Compound; Symmetry; Case; Functional; Remark; Result; measured
ZrMo2O8; P-3m1, trigonal; -; HSE06+BSE; -; "binding energy E_bind of the lowest momentum-direct exciton 1.238 eV; first bright exciton energy EX 3.470 eV; index of refraction at 589 nm (excitons included) 2.150"; -
GaNbO4; I-4; -1% uniaxial strain along [110]; G0W0+BSE; -; "binding energy E_bind of the lowest momentum-direct exciton 2.546 eV; first bright exciton energy EX 5.260 eV; index of refraction at 589 nm (excitons included) 1.635"; -
RbCN; Cc; on the lattice of KCN; G0W0+BSE; -; "binding energy E_bind of the lowest momentum-direct exciton 2.556 eV; first bright exciton energy EX 6.162 eV; index of refraction at 589 nm (excitons included) 1.525"; -
CsLuScF7; Amm2, orthorhombic; -; HSE06+BSE; doubtful; "binding energy E_bind of the lowest momentum-direct exciton 2.854 eV; first bright exciton energy EX 5.946 eV; index of refraction at 589 nm (excitons included) 1.606"; -
Y2CN2O2; P-3m1, trigonal; +1.5% biaxial strain in the (0001) plane; HSE06+BSE; -; "binding energy E_bind of the lowest momentum-direct exciton 0.694 eV; index of refraction at 589 nm (excitons included) 2.051"; -
S; P3221, trigonal; -; HSE06+BSE; -; "binding energy E_bind of the lowest momentum-direct exciton 0.766 eV; first bright exciton energy EX 2.996 eV; index of refraction at 589 nm (excitons included) 2.605"; S (Fddd): refractive index 2.038 (native sulphur)
LiCa2AlO4; I-42m, tetragonal; -; HSE06+BSE; -; "binding energy E_bind of the lowest momentum-direct exciton 0.848 eV; first bright exciton energy EX 4.629 eV; index of refraction at 589 nm (excitons included) 1.779"; -
SiSe2; Ibam, orthorhombic; -; HSE06+BSE; -; binding energy E_bind of the lowest momentum-direct exciton 0.797 eV; -
MgSc2O4; Cmce, orthorhombic; -; HSE06+BSE; -; "binding energy E_bind of the lowest momentum-direct exciton 0.563 eV; index of refraction at 589 nm (excitons included) 2.092"; -
wurtzite BeS; -; at 16 GPa; HSE06+BSE; -; "binding energy E_bind of the lowest momentum-direct exciton 0.395 eV; index of refraction at 589 nm (excitons included) 2.533"; -
CaGa2AsPO7; R3, rhombohedral; -; HSE06+BSE; -; "binding energy E_bind of the lowest momentum-direct exciton 0.962 eV; first bright exciton energy EX 3.988 eV; index of refraction at 589 nm (excitons included) 1.915"; -
Ga2S2Te; I41md, tetragonal; -; HSE06+BSE; -; "binding energy E_bind of the lowest momentum-direct exciton 0.374 eV; index of refraction at 589 nm (excitons included) 2.739"; -
AlVO4; F-43m; -; HSE06+BSE; -; "binding energy E_bind of the lowest momentum-direct exciton 2.836 eV; first bright exciton energy EX 2.785 eV"; -
Mg2ZnC3N6; C2/m, monoclinic; -; G0W0+BSE; -; "binding energy E_bind of the lowest momentum-direct exciton 1.052 eV; first bright exciton energy EX 4.586 eV; index of refraction at 589 nm (excitons included) 1.916"; -
C2H3AuClN; P21/m, monoclinic; at 0.5 GPa; G0W0+BSE; -; "binding energy E_bind of the lowest momentum-direct exciton 1.104 eV; first bright exciton energy EX 4.621 eV; index of refraction at 589 nm (excitons included) 1.918"; -
CsCuC2; P42/mmc, tetragonal; -; HSE06+BSE; -; binding energy E_bind of the lowest momentum-direct exciton 0.711 eV; -
RbLiSnCl6; P312, trigonal; -1.6% biaxial strain in the (0001) plane; HSE06+BSE; -; "binding energy E_bind of the lowest momentum-direct exciton 1.940 eV; first bright exciton energy EX 3.020 eV"; -
Li3HF2; P-3m1, trigonal; -; HSE06+BSE; -; "binding energy E_bind of the lowest momentum-direct exciton 1.587 eV; first bright exciton energy EX 5.325 eV; index of refraction at 589 nm (excitons included) 1.732"; -
scheelite-type RbReO4; -; +3% biaxial strain in the (100) plane; G0W0+BSE; -; "binding energy E_bind of the lowest momentum-direct exciton 3.266 eV; first bright exciton energy EX 4.397 eV; index of refraction at 589 nm (excitons included) 1.648"; -
Ne; Im-3m; at 1.5 GPa; HSE06+BSE; -; "binding energy E_bind of the lowest momentum-direct exciton 3.726 eV; first bright exciton energy EX 11.29 eV; index of refraction at 589 nm (excitons included) 1.182"; Ne (solid) at ambient pressure: exciton binding energy 4.22 eV (n=1 bulk exciton, J=3/2, gap minus n=1 energy)
Sr2HfZr2O8; C2/m, monoclinic; -; HSE06+BSE; -; "binding energy E_bind of the lowest momentum-direct exciton 0.964 eV; first bright exciton energy EX 5.002 eV; index of refraction at 589 nm (excitons included) 2.019"; -
SO2; Aea2, orthorhombic; -0.8% uniaxial strain along [100]; HSE06+BSE; -; "binding energy E_bind of the lowest momentum-direct exciton 4.079 eV; first bright exciton energy EX 3.655 eV; threshold energy for strong absorption (10 per micrometer) 3.642 eV"; -
HP1-SiS2; -; +2.4% shear strain between [010] and [100]; G0W0+BSE; -; "binding energy E_bind of the lowest momentum-direct exciton 0.687 eV; index of refraction at 589 nm (excitons included) 2.207"; -
scheelite-type YVO4; I41/a, tetragonal; +1.2% biaxial strain in the (100) plane; HSE06+BSE; -; "binding energy E_bind of the lowest momentum-direct exciton 1.042 eV; first bright exciton energy EX 3.804 eV; index of refraction at 589 nm (excitons included) 2.251"; unstrained YVO4 (tetragonal, I41/amd): refractive index 2.1 (single crystal, average index)